DFT-r2SCAN gives Nb2MoCN2 [P-6m2] a conventional cell volume of 192.6 Å³ and a number of atoms in the cell of 18. DFT-r2SCAN predicts that Cs3RbTc2O8 [C2/m] has a unit cell volume of 624.7 Å³, a number of atoms in the cell of 28 and a volume per atom of 22.31 Å³. DFT-PBEsol predicts that Ag2S [Pn-3m] has a cell volume (6 atoms) of 151.2 Å³ and a volume per atom of 25.21 Å³. DFT (LDA) gives Sc2PBi [P63/mmc] a unit cell volume of 168.5 Å³ and a number of atoms in the cell of 8. DFT-PBEsol gives ScZnInO4 [R3m] a volume of the conventional unit cell (hexagonal axes, Z = 3) of 264.6 Å³. AM05 gives Nb2VCN2 [Amm2] a unit cell volume (Z = 2) of 121.7 Å³. DFT-HSE06 predicts that Pt3ZnPbSb [Amm2] has a conventional cell volume of 472.2 Å³ and a number of formula units Z of 4. rev-vdW-DF2 predicts that TlAuO [Cmmm] has a unit cell volume (Z = 8) of 685.9 Å³ and a volume per atom of 28.58 Å³.